a double perovskite Ba₂ScOsO₆(210) slab was studied in DFT-r2SCAN, where its surface energy equals 1.47 J/m2.

Within r2SCAN+rVV10, the (110) surface of K3Ca2F7 in I4/mmm (remark: perhaps lowered by a distortion) is found to have a surface energy of 0.48 J/m2.

a cubic MgNbCo₂(110) slab in No. 225 (4.2-Å-thick slab) was studied in DFT-r2SCAN, where its surface energy equals 2.01 J/m2.

Within DFT-r2SCAN, a tetragonal Sc₂NiAl₄Ge₂(118) slab in No. 139 (spin polarisation off) is found to have a surface energy of 1.23 J/m2.

a tetragonal YTi₂Ga₂(100) slab in No. 139 (8.0-Å-thick slab) was studied in DFT-HSE06 (remark: doubtful: it includes the strain energy of another functional's geometry), where its surface energy equals 1.67 J/m2.

The (100) face of orthorhombic TiSe (titanium monoselenide) in No. 62 (terminated by Se over 2 Ti) was studied in DFT-r2SCAN, where its surface energy equals 1.21 J/m2.

The (001) surface of LaNbO4 in I41/a (ending in 2 O over LaNb) was studied in DFT-r2SCAN, where its surface energy equals 0.81 J/m2.

a tetragonal La₂MgCu₂(100) slab in No. 127 (terminated by half a plane of Mg over Cu) was studied in DFT-r2SCAN, where its surface energy equals 1.02 J/m2.

Within DFT-r2SCAN, an orthorhombic Nb₅TcNi₂B₆(013) slab in No. 38 (spin polarisation off) is found to have a surface energy of 2.95 J/m2.

Within r2SCAN+D4, the (110) face of triclinic P₄S₁₀ (phosphorus pentasulfide) in No. 2 is found to have a surface energy of 0.11 J/m2.

a triclinic CuZn₃GaS₅(011̄) slab in No. 1 was studied in DFT-r2SCAN, where its surface energy equals 0.42 J/m2.

a monoclinic TlBa₂SbO₆(111̄) slab in No. 12 was studied in DFT-r2SCAN, where its surface energy equals 1.07 J/m2.

Within DFT-r2SCAN, a cubic Pd₂ZrGa(111) slab in No. 225 (terminated by half a plane of Ga over Pd) is found to have a surface energy of 1.55 J/m2.

a tetragonal CuAlAs₂(111) slab in No. 113 was studied in DFT-r2SCAN (remark: may be polar), where its surface energy equals 0.66 J/m2.

Within DFT-r2SCAN, a hexagonal YAgPb(101̄1) slab in No. 189 is found to have a surface energy of 1.01 J/m2.

Within DFT-HSE06, a monoclinic Au₈InSn₂(100) slab in No. 12 (7.4-Å-thick slab) (remark: doubtful: it includes the strain energy of another functional's geometry) is found to have a surface energy of 0.48 J/m2.